DFT results

Fm-3m Pd(110) on Pm-3m SrTiO3(110), fit 2 was studied in r2SCAN+rVV10, where its shortest interatomic distance across the interface equals 1.98 angstrom and its interfacial dipole equals 0.342 eV.

Pm-3m Pd3Sn(110) on I-42d CuBSe2(101) was studied in r2SCAN+rVV10, where its shortest interatomic distance across the interface equals 2.41 angstrom and its interfacial dipole equals -0.19 eV.

I4/mmm MoSi2(101) on R-3c Al2O3(0001) was studied in r2SCAN+rVV10, where its shortest interatomic distance across the interface equals 1.82 angstrom and its interfacial dipole equals 1.35 eV.

Within r2SCAN+rVV10, a Si (111)/NaNO3 (0001) stack is found to have a shortest interatomic distance across the interface of 1.60 angstrom.